DFT results

When PuTl2Br6 (No. 14) is calculated with r2SCAN+U, the net moment is 4.00 μB/formula unit. When Bi5Y3O8I4Br4 (No. 35) is calculated with r2SCAN+rVV10, the net moment is 0.00 μB/formula unit. When half-Heusler IrTaGe is calculated with r²SCAN, the net moment is 0.00 μB/formula unit. When Ag2CoSn (Fm-3m) is calculated with PBE (remark: another spin order may be lower), the net moment is 1.45 μB/formula unit. We ran r²SCAN on RuAgTlF6 (No. 5) and found that its net moment is 0.00 μB/formula unit. When Co3BSbO7 (Cm) is calculated with r²SCAN, the net moment is 0.00 μB/formula unit. When PbNa6O5 (No. 107) is calculated with r²SCAN, the net moment is 0.00 μB/formula unit. When GaCo8Fe4Si3 (No. 166) is calculated with r²SCAN, the net moment is 23.00 μB/formula unit. When strontium tetrasulfide (SrS4) (No. 5) is calculated with r²SCAN, the net moment is 0.00 μB/formula unit. We ran r2SCAN+U on trirutile-type lithium hexafluoromolybdate(IV) (remark: the magnetic order is undecided) and found that its net moment is 2.00 μB/formula unit. When IrFeMn2 (No. 216) is calculated with r²SCAN, the net moment is 2.98 μB/formula unit. When Mg4TeSe2S (No. 194) is calculated with r2SCAN+rVV10, the net moment is 0.00 μB/formula unit. When AlCaGe (No. 187) is calculated with r2SCAN+rVV10, the net moment is 0.00 μB/formula unit. When CoFeTiSi (No. 216) is calculated with LAK (remark: other calculations of this phase find no net moment), the net moment is 1.00 μB/formula unit. We ran r²SCAN on Ni3CaP2 (No. 12) and found that its net moment is 0.00 μB/formula unit. We ran PBEsol on iron distannide (FeSn2) (No. 69) and found that its net moment is 0.00 μB/formula unit. When Cu15O20As2 (No. 2) is calculated with HSEsol, the net moment is 0.00 μB/formula unit. We ran r²SCAN on Co2Sr2I (No. 194) (remark: the magnetic order is undecided) and found that its net moment is 0.00 μB/formula unit. We ran r²SCAN on Mn2HfB2 (No. 139) and found that its net moment is 0.00 μB/formula unit. When MnAg3Li5O6 (No. 9) is calculated with r²SCAN (remark: another spin order may be lower), the net moment is 3.0 μB/formula unit. We ran r²SCAN on Pt2NiPdO6 (No. 65) and found that its net moment is 0.00 μB/formula unit. When Ir6Y2B (No. 225) is calculated with r²SCAN, the net moment is 0.00 μB/formula unit. When V2MnTe4 (No. 8) is calculated with BEEF-vdW (remark: another spin order may be lower), the net moment is 3.37 μB/formula unit. When Mn2PbS6 (No. 162) is calculated with r2SCAN-L (remark: not the ground state), the net moment is 4.52 μB/formula unit.